{"compound": "SrSn2Sb2", "space_group": "R-3m, #166", "system": "in the unit cell of SrAl2Sb2", "method": "PBEsol", "electronic density of states near the Fermi level (within about 0.2 eV) [states/eV per atom]": 0.356}
{"compound": "V4CrMn", "space_group": "P4/mmm, #123", "method": "HSE06", "electronic density of states near the Fermi level (within about 0.2 eV) [states/eV per atom]": 0.521}